Calculated properties

[DFT (r2SCAN)] Sr₂CuAu₃Ge₄ [P4̄m2]: average net Bader charge per Sr atom = 1.43 e, average net Bader charge per Cu atom = -0.06 e, average net Bader charge per Au atom = -0.93 e, average net Bader charge per Ge atom = 0.00 e
[DFT (r2SCAN)] CaGa₄O₇ [Pmn2₁]: average net Bader charge per Ca atom = 1.68 e, average net Bader charge per Ga atom = 1.92 e, average net Bader charge per O atom = -1.34 e
[DFT (r2SCAN)] CaRu₂Ge₂ [I4/mmm]: average net Bader charge per Ca atom = 1.44 e, average net Bader charge per Ru atom = -0.57 e, average net Bader charge per Ge atom = -0.15 e
[DFT (r2SCAN)] Ba₃Pt₈Zn [R3m]: average net Bader charge per Ba atom = 1.26 e, average net Bader charge per Pt atom = -0.52 e, average net Bader charge per Zn atom = 0.40 e
[DFT (r2SCAN)] ScHfFeIr [F4̄3m]: average net Bader charge per Sc atom = 1.54 e, average net Bader charge per Hf atom = 1.52 e, average net Bader charge per Fe atom = -0.73 e, average net Bader charge per Ir atom = -2.33 e
[r²SCAN+rVV10] MgAtBr [C2/m]: average net Bader charge per Mg atom = 1.68 e, average net Bader charge per At atom = -0.79 e, average net Bader charge per Br atom = -0.89 e
[r²SCAN+U] NaPu₄Cl₁₀ [I4/m]: average net Bader charge per Na atom = 0.91 e, average net Bader charge per Pu atom = 1.74 e, average net Bader charge per Cl atom = -0.79 e
[r²SCAN+rVV10] KBaCuBr₄ [P2₁/m]: average net Bader charge per K atom = 0.86 e, average net Bader charge per Ba atom = 1.55 e, average net Bader charge per Cu atom = 0.48 e, average net Bader charge per Br atom = -0.72 e
[DFT (r2SCAN)] Sc₆As₃Se₂S [C2/m]: average net Bader charge per Sc atom = 1.65 e, average net Bader charge per As atom = -1.81 e, average net Bader charge per Se atom = -1.46 e, average net Bader charge per S atom = -1.56 e
[DFT (r2SCAN)] TlBa2PaO6 [C2/m]: average net Bader charge per Tl atom = 1.61 e, average net Bader charge per Ba atom = 1.60 e, average net Bader charge per Pa atom = 2.87 e, average net Bader charge per O atom = -1.28 e
[DFT (r2SCAN)] Ta₃VW₆ [P2₁/m]: average net Bader charge per Ta atom = 0.70 e, average net Bader charge per V atom = 0.81 e, average net Bader charge per W atom = -0.49 e
[DFT (r2SCAN)] CmNbO₄ [P2/c]: average QTAIM charge on Cm = 2.20 e, average net Bader charge per Nb atom = 2.81 e, average net Bader charge per O atom = -1.25 e